First-principles data

Crystal, Symmetry, Method, Result
SrAg4Sn2, P42/mnm, r²SCAN, ρλ product along the least favorable axis 19.6 ×10⁻¹⁶ Ω m²
rhombohedral KSbF6, R-3, SevenNet-l3i5 (machine-learned potential), formation energy from the elements -2.62 eV atom⁻¹